Calculated properties

Within r2SCAN, Ca2ThSi8O20 (I422) is found to have a frequency of the most intense IR-active phonon of 1048 cm⁻¹, an intensity of the strongest IR band of 4667 km/mol, a total intensity of the IR-active modes of 26570 km/mol and a maximum polar LO phonon wavenumber of 1297 cm⁻¹.
Rb₂BiWO₄(PO₄) (Ibca) was studied in r2SCAN, where its frequency of the most intense IR-active phonon equals 928 cm⁻¹, its intensity of the strongest IR band equals 1516 km/mol, its total intensity of the IR-active modes equals 8615 km/mol and its maximum polar LO phonon wavenumber equals 1098 cm⁻¹.
Cs3PdH5 (P4/mbm) was studied in r2SCAN, where its frequency of the most intense IR-active phonon equals 1489 cm⁻¹, its intensity of the strongest IR band equals 2767 km/mol, its total intensity of the IR-active modes equals 9386 km/mol and its maximum polar LO phonon wavenumber equals 1559 cm⁻¹.
Li₂TaNbO₆ (P4mm) was studied in r2SCAN, where its frequency of the most intense IR-active phonon equals 595 cm⁻¹, its intensity of the strongest IR band equals 5408 km/mol, its total intensity of the IR-active modes equals 15445 km/mol and its maximum polar LO phonon wavenumber equals 938 cm⁻¹.
Within r²SCAN and HSE06, Li₃Gd(BO₃)₂ (P2₁/c) is found to have a frequency of the most intense IR-active phonon of 1306 cm⁻¹, an intensity of the strongest IR band of 2009 km/mol, a total intensity of the IR-active modes of 8067 km/mol and a maximum polar LO phonon wavenumber of 1424 cm⁻¹.
K₂Pb₃(CO₃)₃F₂ (P6₃/mmc) was studied in r²SCAN+rVV10 and r²SCAN, where its frequency of the most intense IR-active phonon equals 1436 cm⁻¹, its intensity of the strongest IR band equals 7003 km/mol, its total intensity of the IR-active modes equals 11928 km/mol and its maximum polar LO phonon wavenumber equals 1501 cm⁻¹.
Within r2SCAN, alluaudite-type Na₃In₂(PO₄)₃ is found to have a frequency of the most intense IR-active phonon of 1012 cm⁻¹, an intensity of the strongest IR band of 1694 km/mol, a total intensity of the IR-active modes of 12114 km/mol and a maximum polar LO phonon wavenumber of 1174 cm⁻¹.
Be₃Mn₄Ge₃O₁₂Se (P4̄3n) was studied in r²SCAN+U and HSE06, where its frequency of the most intense IR-active phonon equals 766 cm⁻¹, its intensity of the strongest IR band equals 5931 km/mol, its total intensity of the IR-active modes equals 14481 km/mol and its maximum polar LO phonon wavenumber equals 873 cm⁻¹.
Zn2BeO3 (Imm2) was studied in r2SCAN, where its frequency of the most intense IR-active phonon equals 471 cm⁻¹, its intensity of the strongest IR band equals 812 km/mol, its total intensity of the IR-active modes equals 3793 km/mol and its maximum polar LO phonon wavenumber equals 883 cm⁻¹.
ScGaMoO₆ (P4₂nm) was studied in r2SCAN, where its frequency of the most intense IR-active phonon equals 179 cm⁻¹, its intensity of the strongest IR band equals 3275 km/mol, its total intensity of the IR-active modes equals 14904 km/mol and its maximum polar LO phonon wavenumber equals 823 cm⁻¹.
Hf₂Se₃S₃ (Pm) was studied in r²SCAN+rVV10 and r²SCAN, where its frequency of the most intense IR-active phonon equals 199 cm⁻¹, its intensity of the strongest IR band equals 289 km/mol, its total intensity of the IR-active modes equals 1149 km/mol and its maximum polar LO phonon wavenumber equals 524 cm⁻¹.
Within r2SCAN, BaSi₇N₁₀ (Pc) is found to have a frequency of the most intense IR-active phonon of 789 cm⁻¹, an intensity of the strongest IR band of 2364 km/mol, a total intensity of the IR-active modes of 22526 km/mol and a maximum polar LO phonon wavenumber of 1227 cm⁻¹.
MgV₃O₈ (C2/c) was studied in r²SCAN+U and HSE06, where its frequency of the most intense IR-active phonon equals 730 cm⁻¹, its intensity of the strongest IR band equals 2731 km/mol, its total intensity of the IR-active modes equals 13698 km/mol and its maximum polar LO phonon wavenumber equals 1062 cm⁻¹.
Er₂CdS₄ spinel was studied in r2SCAN, where its frequency of the most intense IR-active phonon equals 188 cm⁻¹, its intensity of the strongest IR band equals 1950 km/mol, its total intensity of the IR-active modes equals 2966 km/mol and its maximum polar LO phonon wavenumber equals 325 cm⁻¹.
CaAuF₅ (P1̄) was studied in r2SCAN, where its frequency of the most intense IR-active phonon equals 595 cm⁻¹, its intensity of the strongest IR band equals 391 km/mol, its total intensity of the IR-active modes equals 1568 km/mol and its maximum polar LO phonon wavenumber equals 657 cm⁻¹.
MgV₂O₂F₈ (C2/m) was studied in r²SCAN+rVV10 and r²SCAN, where its frequency of the most intense IR-active phonon equals 600 cm⁻¹, its intensity of the strongest IR band equals 1191 km/mol, its total intensity of the IR-active modes equals 4549 km/mol and its maximum polar LO phonon wavenumber equals 1144 cm⁻¹.
Mg₃CdTe₄ (P4̄m2) was studied in r²SCAN+rVV10 and r²SCAN, where its frequency of the most intense IR-active phonon equals 245 cm⁻¹, its intensity of the strongest IR band equals 714 km/mol, its total intensity of the IR-active modes equals 1804 km/mol and its maximum polar LO phonon wavenumber equals 288 cm⁻¹.
TmTaO4 (P2/c) was studied in r2SCAN, where its frequency of the most intense IR-active phonon equals 661 cm⁻¹, its intensity of the strongest IR band equals 1058 km/mol, its total intensity of the IR-active modes equals 5723 km/mol and its maximum polar LO phonon wavenumber equals 834 cm⁻¹.
Within r2SCAN, Ba₄SrF₁₀ (I4/m) is found to have a frequency of the most intense IR-active phonon of 190 cm⁻¹, an intensity of the strongest IR band of 2099 km/mol, a total intensity of the IR-active modes of 3260 km/mol and a maximum polar LO phonon wavenumber of 349 cm⁻¹.
SmB3O6 (C2/c) was studied in r2SCAN, where its frequency of the most intense IR-active phonon equals 1424 cm⁻¹, its intensity of the strongest IR band equals 2400 km/mol, its total intensity of the IR-active modes equals 9965 km/mol and its maximum polar LO phonon wavenumber equals 1577 cm⁻¹.
Within r2SCAN, orthorhombic magnesium silicon nitride (Pna2₁) is found to have a frequency of the most intense IR-active phonon of 850 cm⁻¹, an intensity of the strongest IR band of 568 km/mol, a total intensity of the IR-active modes of 4314 km/mol and a maximum polar LO phonon wavenumber of 1036 cm⁻¹.
Within r2SCAN, KLaP₂S₆ (P2₁/c) is found to have a frequency of the most intense IR-active phonon of 627 cm⁻¹, an intensity of the strongest IR band of 417 km/mol, a total intensity of the IR-active modes of 2815 km/mol and a maximum polar LO phonon wavenumber of 644 cm⁻¹.
Ag2HgGeTe3S (Cm) was studied in r²SCAN+rVV10 and r²SCAN, where its frequency of the most intense IR-active phonon equals 360 cm⁻¹, its intensity of the strongest IR band equals 513 km/mol, its total intensity of the IR-active modes equals 1377 km/mol and its maximum polar LO phonon wavenumber equals 375 cm⁻¹.
Within r²SCAN+rVV10 and r²SCAN, RbInTe₂ (I4/mcm) is found to have a frequency of the most intense IR-active phonon of 147 cm⁻¹, an intensity of the strongest IR band of 226 km/mol, a total intensity of the IR-active modes of 440 km/mol and a maximum polar LO phonon wavenumber of 178 cm⁻¹.